crystal & space group & theory & unit cell volume [Å³] & number of formula units Z \\
\hline
Ag4K2Se3 & #12 & r²SCAN+rVV10 & 878.0 & 4 \\